Crystal  Method  Cell volume V (8 atoms) [Å³]
zinc-blende CuI  OFR2  210.3